Calculated properties

We ran PBEsol on Fr4BiAsP4 (space group Fmm2) and found that its conventional cell volume is 1584 Å³ and its number of atoms in the cell is 40.

When W4Ta3 (space group I4mm) is calculated with PBEsol, the volume of the unit cell is 235.4 Å³, the number of formula units Z is 2 and the volume per atom is 16.81 Å³.

When MoGe2 (space group Fddd) is calculated with r²SCAN, the conventional cell volume (Z = 8) is 367.7 Å³.

When RaCd2As2 (space group P-3m1) is calculated with HSE06, the unit cell volume is 143.8 Å³, the number of atoms in the cell is 5 and the volume per atom is 28.76 Å³.